DFT results

Li4OsTcO6 (C2)
functional: hybrid DFT (HSE06)
calculated min. direct gap: 1.94 eV

Sc6Co5Ni (Cmmm)
functional: r2SCAN + spin-orbit coupling
E_MCA: 0.00 meV per magnetic atom
magnetic polarization J (spin only): 0.11 T

IrHfGe (P6̄2m, hexagonal)
functional: DFT (r2SCAN)
principal EFG component Vzz at the Hf site: -10.5 ×10²¹ V/m²
Hf quadrupolar coupling constant CQ (absolute value): 852 MHz
highest-frequency Hf NQR line: 180 MHz
principal EFG component Vzz at the Ge site: 2.74 ×10²¹ V/m²

Al₁₀Os₂Lu (Cmcm, orthorhombic)
functional: DFT (r2SCAN)
Lu 5d PDOS at EF (states/eV/Lu atom): 0.45
Lu 4f PDOS at EF (states/eV/Lu atom): 0.002
Os 5d PDOS at EF (states/eV/Os atom): 0.27
Al 3p PDOS at EF (states/eV/Al atom): 0.17

PtAuSn6 (R-3)
functional: hybrid DFT (HSE06)
near-Fermi-level density of states (DOS, window half-width ≈ 0.2 eV): 0.324 states/eV per atom

Pd (001) on a Ga₂O₃ (011̄2) (corundum structure) substrate
functional: r2SCAN+rVV10 with HSE06 band edges
electron injection barrier: 1.81 eV
measured: Pd on Ga2O3 (β): Schottky barrier for electrons 1.27 eV (1.1e+17 carriers per cm³, n-type, e-beam evaporated contact, ideality factor 1.05, I-V)

CaRuO4 (I41/a), -1% biaxial strain in the (001) plane
functional: DFT (r2SCAN)
calculated energy band gap: 0.74 eV

NbCr₂Sr₃O₉ (P3̄m1, trigonal)
functional: r2SCAN+U
net magnetic moment μ: 0.00 μB per atom